Simulation summary

Q: What does r2SCAN+D3(BJ) give for C₁₆H₁₀ZnN₄S₄ (C2) (+1% equibiaxial strain in (010))?
A: The maximum distance from H to its first-shell neighbors is 1.083 angstrom and the strain perpendicular to the (010) plane is -0.714 %.

Q: What does HSE06+D3 give for Ge2H4O2SSe (Pc) (at 3 GPa)?
A: The maximum distance from H to its first-shell neighbors is 1.514 angstrom and the relative volume variation is -13.14 %.